First-principles data

Q: What does r2SCAN+rVV10 shifted to the HSE06 gap give for rhombohedral Al2MgS4 [R-3m]?
A: The refractive index at 589 nm (across c) is 2.22 and the refractive index at 589 nm (along c) is 2.29.

Q: What does r2SCAN+U shifted to the HSE06 gap give for monoclinic MnCa2GeO6 [P21/c]?
A: The refractive index at 589 nm (at 52° from c) is 2.39, the refractive index at 589 nm (along b) is 2.40 and the refractive index at 589 nm (at 17° from a) is 2.41.

Task: estimate the r2SCAN+rVV10 shifted to the HSE06 gap result for monoclinic PuK2I4Cl2 [C2/m].
Answer: refractive index at 589 nm (at 55° from a) 2.00, refractive index at 589 nm (at 16° from c) 2.31 and refractive index at 589 nm (along b) 2.48

Task: estimate the r2SCAN shifted to the HSE06 gap result for rhombohedral TbPm3Na4S8 [R-3m].
Answer: refractive index at 589 nm (across c) 2.40 and refractive index at 589 nm (along c) 2.25

Q: What does r2SCAN+U+rVV10 shifted to the HSE06 gap give for AgFeBrCl3 [P1]?
A: The refractive index at 589 nm (at 21° from b) is 2.04, the refractive index at 589 nm (at 23° from a) is 2.06 and the refractive index at 589 nm (at 67° from c) is 2.14.

Task: estimate the r2SCAN shifted to the HSE06 gap + SOC result for tetragonal ThPoO [P4/nmm].
Answer: refractive index at 589 nm (across c) 3.73 and refractive index at 589 nm (along c) 3.41

Q: What does r2SCAN+U+rVV10 shifted to the HSE06 gap give for rhombohedral VMn3Br8 [R-3m]?
A: The refractive index at 589 nm (across c) is 2.02 and the refractive index at 589 nm (along c) is 1.96.

Q: What does r2SCAN shifted to the HSE06 gap give for orthorhombic Sn2In2CuAgS8 [Imm2]?
A: The refractive index at 589 nm (along a) is 2.98, the refractive index at 589 nm (along b) is 3.04 and the refractive index at 589 nm (along c) is 2.99.

In experiments on MgSO4·H2O (C2/c), the refractive index is 1.523 (monoclinic, single value listed).
Q: What does r2SCAN shifted to the HSE06 gap give for kieserite (MgSO4·H2O)?
A: The refractive index at 589 nm (at 43° from c) is 1.54, the refractive index at 589 nm (along b) is 1.55 and the refractive index at 589 nm (at 17° from a) is 1.60.

Task: estimate the r2SCAN+rVV10 shifted to the HSE06 gap result for tetragonal PbTl2SiTe4 [I-42m].
Answer: refractive index at 589 nm (across c) 4.23 and refractive index at 589 nm (along c) 5.24

Task: estimate the r2SCAN shifted to the HSE06 gap result for tetragonal NdPrO2Cl2 [P4mm].
Answer: refractive index at 589 nm (across c) 2.03 and refractive index at 589 nm (along c) 1.99

Q: What does r2SCAN+rVV10 shifted to the HSE06 gap give for orthorhombic NbK7As4 [Pmn21]?
A: The refractive index at 589 nm (along a) is 3.60, the refractive index at 589 nm (along b) is 3.40 and the refractive index at 589 nm (along c) is 3.41.

Q: What does r2SCAN shifted to the HSE06 gap + SOC give for monoclinic PaLaRa2O6 [C2/m]?
A: The refractive index at 589 nm (along b) is 1.98, the refractive index at 589 nm (nearly perpendicular to the bc plane) is 1.98 and the refractive index at 589 nm (at 5° from c) is 1.99.